DFT results

1. CoNi3 (Cmmm): r2SCAN net magnetization 1.01 μ_B/atom [experiment: Co0.25Ni0.75 (alloy, Fm-3m): saturation moment per atom = 0.89 μB]
2. Ca2Li (P4/nmm): r2SCAN net magnetization 0.00 μ_B/atom
3. La3Zn2Al (P4/mmm): r2SCAN net magnetization 0.06 μ_B/atom
4. Bi2LaRh (P4/nmm): r²SCAN+rVV10 (remark: the magnetic order is undecided) net magnetization 0.11 μ_B/atom
5. FeGa2Sn (P4/mmm): r2SCAN net magnetization 0.00 μ_B/atom
6. Eu2N8Si5 (Pmn21): r2SCAN net magnetization 0.93 μ_B/atom
7. CoFe2Ni (Pmmm): r2SCAN net magnetization 2.16 μ_B/atom
8. CoGaPtZn (F-43m): vdW-DF2 (remark: not the ground state) net magnetization 0.16 μ_B/atom
9. YScSiO5 (C2/c): HSE06 net magnetization 0.00 μ_B/atom
10. Sc6Pt5Ag (Immm): r2SCAN net magnetization 0.00 μ_B/atom
11. AuCaGa (Pnma): PBEsol net magnetization 0.00 μ_B/atom
12. AgTi2 (Cmmm): r2SCAN net magnetization 0.82 μ_B/atom
13. Al2CuPd (Fm-3m): r2SCAN net magnetization 0.00 μ_B/atom
14. Be2Te3Zn (Cc): r2SCAN net magnetization 0.00 μ_B/atom
15. Al4FeIr2 (R-3m): r2SCAN net magnetization 0.34 μ_B/atom
16. NaGaSi7P2 (P21/m): HSE06 net magnetization 0.00 μ_B/atom
17. MnNiO7V2 (C2), -4.5% axial strain along [001] at fixed cross-section: r²SCAN+rVV10 (remark: not the ground state) net magnetization 0.64 μ_B/atom
18. Ba3Co2O8 (R-3m): r²SCAN+U net magnetization 0.00 μ_B/atom
19. rubidium disilicate (R-3): r2SCAN net magnetization 0.00 μ_B/atom
20. NiPt5Sb (P4/mmm): r2SCAN net magnetization 0.00 μ_B/atom
21. Ba3Cu8Se6Te2Tl (P4/mmm): r2SCAN net magnetization 0.00 μ_B/atom
22. LaSe2Tl (R-3m): r²SCAN+rVV10 net magnetization 0.00 μ_B/atom
23. Y2MnFeO6 (P21/c): r2SCAN net magnetization 0.40 μ_B/atom
24. BiO3Rb3 (P213): HSE06 net magnetization 0.00 μ_B/atom
25. Sc4SeTe (P21/m): r2SCAN net magnetization 0.28 μ_B/atom
26. Cu2NiO4Si (P2/m), -1.6% uniaxial deformation along [001]: r2SCAN net magnetization 0.25 μ_B/atom
27. CoFeTiV (F-43m): WC net magnetization 0.44 μ_B/atom
28. CoPdAgIn (Pmmm): LDA (remark: doubtful: it relaxed to a cell whose proportions differ from the given one's by over 8%) net magnetization 0.21 μ_B/atom
29. Co3InMn2 (P-3m1): SOGGA net magnetization 1.35 μ_B/atom
30. NbNi14Si (P4/mmm): r2SCAN net magnetization 0.00 μ_B/atom
31. Ba2Ge4Sr3 (P21/c): r2SCAN net magnetization 0.18 μ_B/atom
32. AsCd3Cl3 (Pnma): r²SCAN+rVV10 net magnetization 0.00 μ_B/atom